Computed values

Calculations on orthorhombic Ca<sub>4</sub>Cu<sub>3</sub>Ge in Pmm2 with r2SCAN meta-GGA yield an energy above hull of 77 meV/atom, a cohesive energy of 3.25 eV/atom, a states at Fermi level of 0.51 per eV per atom, an unenhanced Sommerfeld coefficient of 9.60 mJ/(mol K²) and a density of 3.64 g/cm³.

With r2SCAN meta-GGA, we obtain for orthorhombic ScPtSi in Pnma an energy above hull of 0.0 meV/atom, a cohesive energy of 6.06 eV/atom, a states at Fermi level of 0.37 per eV per atom, an unenhanced Sommerfeld coefficient of 2.58 mJ/(mol K²), a density of 8.96 g/cm³ and a formation energy with spin-orbit coupling of -1.268 eV/atom.

Calculations on tetragonal SrPd<sub>3</sub>Te in I4mm with r2SCAN meta-GGA yield an energy above hull of 175 meV/atom, a cohesive energy of 3.91 eV/atom, a states at Fermi level of 0.78 per eV per atom, an unenhanced Sommerfeld coefficient of 9.25 mJ/(mol K²), a density of 8.16 g/cm³ and a formation energy with spin-orbit coupling of -0.633 eV/atom.

Calculations on orthorhombic TaFeAl in Imma with r2SCAN meta-GGA yield an energy above hull of 1 meV/atom, a cohesive energy of 5.72 eV/atom, a states at Fermi level of 0.48 per eV per atom, an unenhanced Sommerfeld coefficient of 3.42 mJ/(mol K²), a density of 10.21 g/cm³ and a formation energy with spin-orbit coupling of -0.317 eV/atom.

With r2SCAN+U+rVV10, we obtain for K2AgMnBr6 in C2/m an energy above hull of 25 meV/atom, a states at Fermi level of 0.12 per eV per atom, an unenhanced Sommerfeld coefficient of 2.9 mJ/(mol K²) and a density of 4.12 g/cm³.

Calculations on Ni3Co2Sb(PO4)6 in P1 with r2SCAN+U yield an energy above hull of 110 meV/atom, a states at Fermi level of 0.12 per eV per atom, an unenhanced Sommerfeld coefficient of 10.1 mJ/(mol K²), a density of 3.79 g/cm³ and a formation energy with spin-orbit coupling of -1.900 eV/atom.

With r2SCAN meta-GGA, we obtain for Mo2N in Pbcn an energy above hull of 45 meV/atom, a cohesive energy of 5.67 eV/atom, a states at Fermi level of 0.62 per eV per atom, an unenhanced Sommerfeld coefficient of 4.41 mJ/(mol K²) and a density of 9.36 g/cm³. Measurements on Mo2N (cubic, Fm-3m) find a density of 9.46 g/cm³ (298 K).

Calculations on LaZn2Ge2 in I4/mmm with r2SCAN meta-GGA yield an energy above hull of 56 meV/atom, a cohesive energy of 3.41 eV/atom, a states at Fermi level of 0.28 per eV per atom, an unenhanced Sommerfeld coefficient of 3.30 mJ/(mol K²) and a density of 6.89 g/cm³.

Calculations on La3Ni2Ge7 in Cmmm with r2SCAN meta-GGA yield an energy above hull of 49 meV/atom, a cohesive energy of 4.70 eV/atom, a states at Fermi level of 0.34 per eV per atom, an unenhanced Sommerfeld coefficient of 9.6 mJ/(mol K²) and a density of 7.17 g/cm³.

Calculations on tetragonal Lu<sub>2</sub>Cu<sub>2</sub>In in P4/mbm with r2SCAN meta-GGA yield an energy above hull of 0.0 meV/atom, a cohesive energy of 4.20 eV/atom, a states at Fermi level of 0.67 per eV per atom, an unenhanced Sommerfeld coefficient of 7.95 mJ/(mol K²) and a density of 9.99 g/cm³.

Calculations on cubic Sc<sub>6</sub>In<sub>2</sub>CN in Fm-3m with r2SCAN meta-GGA yield an energy above hull of 0.0 meV/atom, a cohesive energy of 5.19 eV/atom, a states at Fermi level of 0.38 per eV per atom, an unenhanced Sommerfeld coefficient of 9.1 mJ/(mol K²) and a density of 4.79 g/cm³.

With r2SCAN meta-GGA, we obtain for rhombohedral U<sub>3</sub>Pt<sub>4</sub> in R-3 an energy above hull of 18 meV/atom, a cohesive energy of 6.47 eV/atom, a states at Fermi level of 1.33 per eV per atom, an unenhanced Sommerfeld coefficient of 21.91 mJ/(mol K²), a density of 16.72 g/cm³ and a formation energy with spin-orbit coupling of -0.873 eV/atom.

Calculations on orthorhombic NiPdCu<sub>2</sub> in Pmmn with r2SCAN meta-GGA yield an energy above hull of 93 meV/atom, a cohesive energy of 4.13 eV/atom, a states at Fermi level of 0.56 per eV per atom, an unenhanced Sommerfeld coefficient of 5.28 mJ/(mol K²) and a density of 9.95 g/cm³.

With r2SCAN meta-GGA, we obtain for monoclinic Sr<sub>3</sub>IrIn<sub>3</sub> in C2/m an energy above hull of 37 meV/atom, a cohesive energy of 3.31 eV/atom, a states at Fermi level of 0.60 per eV per atom, an unenhanced Sommerfeld coefficient of 9.87 mJ/(mol K²), a density of 6.16 g/cm³ and a formation energy with spin-orbit coupling of -0.495 eV/atom.

Calculations on LaPd3As2 in C2/m with r2SCAN meta-GGA yield an energy above hull of 0.0 meV/atom, a cohesive energy of 4.59 eV/atom, a states at Fermi level of 0.41 per eV per atom, an unenhanced Sommerfeld coefficient of 5.82 mJ/(mol K²) and a density of 9.02 g/cm³.

With r2SCAN+rVV10, we obtain for tetragonal Y<sub>5</sub>CuTe<sub>4</sub> in I4/m an energy above hull of 33 meV/atom, a cohesive energy of 4.89 eV/atom, a states at Fermi level of 0.32 per eV per atom, an unenhanced Sommerfeld coefficient of 7.5 mJ/(mol K²), a density of 6.03 g/cm³ and a formation energy with spin-orbit coupling of -1.296 eV/atom.

With r2SCAN+rVV10, we obtain for cubic Ca<sub>6</sub>YSe<sub>8</sub> in Fm-3m an energy above hull of 85 meV/atom, a cohesive energy of 4.77 eV/atom, a states at Fermi level of 0.48 per eV per atom, an unenhanced Sommerfeld coefficient of 16.9 mJ/(mol K²) and a density of 3.92 g/cm³.

With r2SCAN+rVV10, we obtain for tetragonal LaPdSb<sub>2</sub> in P4/nmm an energy above hull of 10 meV/atom, a cohesive energy of 4.56 eV/atom, a states at Fermi level of 0.68 per eV per atom, an unenhanced Sommerfeld coefficient of 6.44 mJ/(mol K²), a density of 7.93 g/cm³ and a formation energy with spin-orbit coupling of -0.988 eV/atom.

Calculations on tetragonal Ag<sub>2</sub>Au<sub>4</sub>Sb in I4/mmm with r2SCAN meta-GGA yield an energy above hull of 125 meV/atom, a cohesive energy of 3.08 eV/atom, a states at Fermi level of 0.34 per eV per atom, an unenhanced Sommerfeld coefficient of 5.60 mJ/(mol K²), a density of 13.84 g/cm³ and a formation energy with spin-orbit coupling of 0.067 eV/atom.

With r2SCAN meta-GGA, we obtain for Zr2S3 in P-31c an energy above hull of 46 meV/atom, a cohesive energy of 5.87 eV/atom, a states at Fermi level of 0.41 per eV per atom, an unenhanced Sommerfeld coefficient of 4.80 mJ/(mol K²) and a density of 4.39 g/cm³. Measurements on Zr2S3 (phase not stated) find a density of 4.29 g/cm³.

Calculations on orthorhombic InTi<sub>2</sub>F<sub>8</sub> in Immm with r2SCAN+U yield an energy above hull of 141 meV/atom, a states at Fermi level of 0.16 per eV per atom, an unenhanced Sommerfeld coefficient of 4.2 mJ/(mol K²) and a density of 3.28 g/cm³.

With r2SCAN meta-GGA, we obtain for SrAu4Ga2Sn in R-3m an energy above hull of 92 meV/atom, a cohesive energy of 3.43 eV/atom, a states at Fermi level of 0.28 per eV per atom, an unenhanced Sommerfeld coefficient of 5.28 mJ/(mol K²), a density of 10.85 g/cm³ and a formation energy with spin-orbit coupling of -0.378 eV/atom.

Calculations on orthorhombic MgZrGe in Pnma with r2SCAN meta-GGA yield an energy above hull of 59 meV/atom, a cohesive energy of 4.32 eV/atom, a states at Fermi level of 0.36 per eV per atom, an unenhanced Sommerfeld coefficient of 2.55 mJ/(mol K²) and a density of 5.50 g/cm³.

Calculations on Cs4CmO5 in I4 with r2SCAN meta-GGA yield an energy above hull of 17 meV/atom, a cohesive energy of 3.81 eV/atom, a states at Fermi level of 0.61 per eV per atom, an unenhanced Sommerfeld coefficient of 1.72 ×10⁻⁴ k_B/K per atom, a density of 5.85 g/cm³ and a net moment of 4 μB per formula unit.

Calculations on tetragonal SrAgIn<sub>3</sub> in I4mm with r2SCAN meta-GGA yield an energy above hull of 0.0 meV/atom, a cohesive energy of 2.79 eV/atom, a states at Fermi level of 0.38 per eV per atom, an unenhanced Sommerfeld coefficient of 4.45 mJ/(mol K²) and a density of 6.71 g/cm³.

Calculations on rhombohedral K<sub>3</sub>CeU<sub>3</sub>S<sub>8</sub> in R-3m with r2SCAN+rVV10 yield an energy above hull of 35 meV/atom, a cohesive energy of 5.19 eV/atom, a states at Fermi level of 0.32 per eV per atom, an unenhanced Sommerfeld coefficient of 11.2 mJ/(mol K²), a density of 4.76 g/cm³ and a formation energy with spin-orbit coupling of -1.868 eV/atom.

With r2SCAN meta-GGA, we obtain for Ba3Zn2Ge3 in Cmcm an energy above hull of 83 meV/atom, a cohesive energy of 3.13 eV/atom, a states at Fermi level of 0.02 per eV per atom, an unenhanced Sommerfeld coefficient of 0.40 mJ/(mol K²) and a density of 5.79 g/cm³.

Calculations on Y2Co2Si in C2/c with r2SCAN meta-GGA yield an energy above hull of 88 meV/atom, a cohesive energy of 4.87 eV/atom, a states at Fermi level of 0.47 per eV per atom, an unenhanced Sommerfeld coefficient of 5.60 mJ/(mol K²) and a density of 6.06 g/cm³.

With r2SCAN meta-GGA, we obtain for orthorhombic CaAg<sub>3</sub>Zn<sub>2</sub> in Cmcm an energy above hull of 36 meV/atom, a cohesive energy of 2.45 eV/atom, a states at Fermi level of 0.37 per eV per atom, an unenhanced Sommerfeld coefficient of 5.22 mJ/(mol K²) and a density of 6.90 g/cm³.

With r2SCAN meta-GGA, we obtain for Y2SiP in Cmcm an energy above hull of 19 meV/atom, a cohesive energy of 5.44 eV/atom, a states at Fermi level of 0.29 per eV per atom, an unenhanced Sommerfeld coefficient of 2.72 mJ/(mol K²) and a density of 4.37 g/cm³.

Calculations on hexagonal YZrCu<sub>2</sub>Ga<sub>2</sub> in P-6m2 with r2SCAN meta-GGA yield an energy above hull of 0.0 meV/atom, a cohesive energy of 4.43 eV/atom, a states at Fermi level of 0.38 per eV per atom, an unenhanced Sommerfeld coefficient of 5.40 mJ/(mol K²) and a density of 6.91 g/cm³.

With r2SCAN meta-GGA, we obtain for Y2Mg3Pd2 in C2/m an energy above hull of 45 meV/atom, a cohesive energy of 3.64 eV/atom, a states at Fermi level of 0.48 per eV per atom, an unenhanced Sommerfeld coefficient of 7.91 mJ/(mol K²) and a density of 4.93 g/cm³.